DFT results

amorphous Pb0.5Bi0.2Ba0.1Te0.2O1.3 / r²SCAN+rVV10 (remark: a learned potential made the glass) / electronic dielectric constant ε_el: 4.71 / static dielectric constant ε_0: 18.5